Calculated properties

r²SCAN predicts that Y2AgSn (space group Amm2) has an optical reflectivity R at 450 nm of 39 %, an optical reflectivity R at 550 nm of 49 %, an optical reflectivity R at 633 nm of 51 % and an optical reflectivity R at 650 nm of 51 %.
r²SCAN gives Cu2C2N3H2Cl2 (space group Imma) a mass density of 3.05 g/cc.